MACE-MPA-0 (machine-learned potential) predicts that Sr2Mg2SiGe (P4mm, no. 99) has a volume of 26.1 Å³ per atom.

MS0 gives MgZr2N (C2/m) (remark: doubtful) a volume of 18.0 Å³ per atom.